BiGeSbO₆ [P312] / HSE06 / computed minimum vertical gap between the valence and conduction bands: 4.18 eV / computed energy gap including spin-orbit interaction: 3.19 eV / computed smallest direct gap including spin–orbit coupling (SOC): 3.49 eV
Ba2Fe3O8 [P-1] / GW (G0W0 from r2SCAN) / computed minimum vertical gap between the valence and conduction bands: 2.12 eV / computed energy gap including spin-orbit interaction: 1.95 eV / Z factor at the valence band edge: 0.69 / QP weight at the CBM: 0.67
Si₂Se [Cmcm] / HSE06 / computed minimum vertical gap between the valence and conduction bands: 0.57 eV
tetragonal TlInSe₂ / HSE06 / computed minimum vertical gap between the valence and conduction bands: 1.10 eV / computed energy gap including spin-orbit interaction: 0.89 eV / computed smallest direct gap including spin–orbit coupling (SOC): 0.89 eV [observed: smallest direct gap 1.36 eV (TlSe type, single crystal, forbidden direct transition, extrapolated to zero pressure, optical absorption), band gap 1.2 eV (indirect)]